{"formula": "C7H17NO2Si", "sg": "P21", "xc": "r2SCAN+rVV10", "E_hull [meV per atom]": 185, "crystal binding energy relative to isolated atoms [eV atom⁻¹]": 4.25, "ρ_calc [g/cm³]": 1.23}
{"formula": "Al2CaBa2P4", "sg": "C2/m", "xc": "r2SCAN+rVV10", "E_hull [meV per atom]": 6, "crystal binding energy relative to isolated atoms [eV atom⁻¹]": 4.34, "ρ_calc [g/cm³]": 3.67}
{"formula": "NpCsF4", "sg": "Pnma", "xc": "r2SCAN+U", "E_hull [meV per atom]": 0.0, "ρ_calc [g/cm³]": 6.93}
{"formula": "PdRb2F4", "sg": "P4/mmm", "xc": "r2SCAN", "E_hull [meV per atom]": 0.0, "crystal binding energy relative to isolated atoms [eV atom⁻¹]": 3.68, "ρ_calc [g/cm³]": 4.02}
{"formula": "Rb3Sb2I6Br3", "sg": "P-3m1", "xc": "r2SCAN+rVV10", "E_hull [meV per atom]": 23, "crystal binding energy relative to isolated atoms [eV atom⁻¹]": 2.58, "ρ_calc [g/cm³]": 4.30, "formation enthalpy with spin-orbit coupling [eV atom⁻¹]": -1.046}
{"formula": "YCe3Rb4S8", "sg": "R-3m", "xc": "r2SCAN+rVV10", "E_hull [meV per atom]": 5, "crystal binding energy relative to isolated atoms [eV atom⁻¹]": 4.97, "ρ_calc [g/cm³]": 3.97}
{"formula": "MoTaSr2O6", "sg": "P21/c", "xc": "r2SCAN+U", "E_hull [meV per atom]": 0.0, "ρ_calc [g/cm³]": 6.93, "formation enthalpy with spin-orbit coupling [eV atom⁻¹]": -3.099}
{"formula": "NaCsBr2", "sg": "P4/nmm", "xc": "r2SCAN+rVV10", "E_hull [meV per atom]": 55, "crystal binding energy relative to isolated atoms [eV atom⁻¹]": 3.09, "ρ_calc [g/cm³]": 3.54}
{"formula": "C13H16BNO2", "sg": "C2/c", "xc": "r2SCAN+rVV10", "E_hull [meV per atom]": 209, "crystal binding energy relative to isolated atoms [eV atom⁻¹]": 4.88, "ρ_calc [g/cm³]": 1.23}
{"formula": "W2AgYO8", "sg": "C2/m", "xc": "r2SCAN", "E_hull [meV per atom]": 0.0, "crystal binding energy relative to isolated atoms [eV atom⁻¹]": 6.28, "ρ_calc [g/cm³]": 7.55, "formation enthalpy with spin-orbit coupling [eV atom⁻¹]": -2.462}
{"formula": "NdNaP4O12", "sg": "P21/c", "xc": "r2SCAN", "remark": "4f levels left out", "E_hull [meV per atom]": 0.0, "ρ_calc [g/cm³]": 3.40, "lab value": "density = 3.45 g/cm³"}
{"formula": "KUO5C", "sg": "P63/mmc", "xc": "r2SCAN+U", "E_hull [meV per atom]": 7, "ρ_calc [g/cm³]": 5.30}